Calculated properties

r²SCAN run on YZr₅ in Amm2, No. 38 finished: perceptual lightness L* = 83, CIELAB red-green coordinate a* = 0.00, b* coordinate in CIELAB colour space = 1, C*ab = 1
r²SCAN run on RhPd₅Sn₂ in Pbam, No. 55 finished: perceptual lightness L* = 84, CIELAB red-green coordinate a* = 1, b* coordinate in CIELAB colour space = 2, C*ab = 2
r²SCAN run on ZrFe₂P₂ in P3̄m1, No. 164 finished: perceptual lightness L* = 73, CIELAB red-green coordinate a* = 3, b* coordinate in CIELAB colour space = 1, C*ab = 3
r²SCAN run on IrPtGa₂ in P4/mmm, No. 123 finished: perceptual lightness L* = 74, CIELAB red-green coordinate a* = 5, b* coordinate in CIELAB colour space = 0.00, C*ab = 5
r²SCAN run on HfTa4Nb3 in P4/mmm finished: perceptual lightness L* = 72, CIELAB red-green coordinate a* = 10, b* coordinate in CIELAB colour space = 0.00, C*ab = 10
r²SCAN run on La2Rh3Cu in R-3m finished: perceptual lightness L* = 79, CIELAB red-green coordinate a* = 2, b* coordinate in CIELAB colour space = 4, C*ab = 5
r²SCAN run on Li₂AgPb in F4̄3m, No. 216 finished: perceptual lightness L* = 55, CIELAB red-green coordinate a* = 41, b* coordinate in CIELAB colour space = -20, C*ab = 46
r²SCAN run on CeRuSi in P4/nmm, No. 129 finished: perceptual lightness L* = 74, CIELAB red-green coordinate a* = 1, b* coordinate in CIELAB colour space = 1, C*ab = 1